DFT results

KNaCmTaO5 [P4/nmm, no. 129]; r²SCAN; electrons per atom (filled shells, Ta 5d) 2.5; band centre from the valence band top (filled shells, Ta 5d) -4.46 eV; electrons per atom (filled shells, O 2p) 4.9; band centre from the valence band top (filled shells, O 2p) -3.17 eV
In6PdPt10 [C2/m, no. 12]; r²SCAN; electrons per atom (filled shells, Pd 4d) 9.4; band centre from the Fermi level (filled shells, Pd 4d) -2.85 eV; electrons per atom (filled shells, Pt 5d) 9.0; band centre from the Fermi level (filled shells, Pt 5d) -3.15 eV; electrons per atom (filled shells, In 5s) 1.1; band centre from the Fermi level (filled shells, In 5s) -6.54 eV
B2Ca3Ni6Ru [R-3m, no. 166]; r²SCAN; electrons per atom (filled shells, Ni 3d) 8.9; band centre from the Fermi level (filled shells, Ni 3d) -2.01 eV; electrons per atom (filled shells, Ru 4d) 7.9; band centre from the Fermi level (filled shells, Ru 4d) -1.51 eV; electrons per atom (filled shells, B 2p) 2.8; band centre from the Fermi level (filled shells, B 2p) -4.23 eV
AgSb3Sn2 [Cc, no. 9]; r2SCAN+rVV10; electrons per atom (filled shells, Ag 4d) 9.8; band centre from the Fermi level (filled shells, Ag 4d) -4.88 eV; electrons per atom (filled shells, Sn 5s) 1.4; band centre from the Fermi level (filled shells, Sn 5s) -8.20 eV; electrons per atom (filled shells, Sn 5p) 2.4; electrons per atom (filled shells, Sb 5s) 1.7